| Formula | Space group | System | Functional | Result |
|---|---|---|---|---|
| La2Ru3RhSi4 | P-4m2 | - | r2SCAN | superconducting temperature at other mu star (0.10) 0.00 K; superconducting temperature at other mu star (0.16) 0.00 K |
| TiTa2VC3 | R3m | neutral interstitial Ta (Ta_i), 28 atoms/cell | HISS | density of states within about 0.4 eV of the Fermi level 0.319 states/eV per atom |